Compound, Symmetry, Method, "ħω_p (intraband, unscreened) [eV]", Minimum unscreened ħω_p over polarizations [eV], Energy of the lowest plasmon mode [eV], −ε′/ε″ (633 nm), Solar absorptance of an opaque sample [%], VLT (10 nm film) [%]
Mg6PdGa, No. 139, r2SCAN, 6.45, 5.83, 11.71, 1.5, 19, 19